Task: estimate the LDA result for CuGa3As2Te2 [P-4m2] (+1% biaxial strain in the (110) plane).
Answer: min. optical phonon freq. at Γ (imag. as negative) 47.20 cm⁻¹

Task: estimate the EAM (force field) result for NiAu4Cu2 [I4/mmm, tetragonal].
Answer: min. optical phonon freq. at Γ (imag. as negative) -40.20 cm⁻¹

Q: What does r²SCAN give for tetragonal SrHfO3?
A: The min. optical phonon freq. at Γ (imag. as negative) is -75.20 cm⁻¹, the average high-frequency dielectric constant is 4.084, the mean long-wavelength refractive index is 2.021 and the n_e − n_o is 0.027.

Q: What does PET-MAD-S 1.6 (machine-learned potential) give for BaSrAuAs [F-43m, cubic]?
A: The min. optical phonon freq. at Γ (imag. as negative) is 64.66 cm⁻¹, the average lattice thermal conductivity at room temperature is 0.900 W/(m K) and the average κ_L at room temperature (isotopically pure) is 0.900 W/(m K).